DFT results

1. γ-diindium triselenide (space group P61): r2SCAN+rVV10 unit cell volume 866.4 Å³, number of formula units Z 6
2. intermetallic Ti2TaCo3 (space group P4/mmm): DFT (PBEsol) cell volume (6 atoms) 77.43 Å³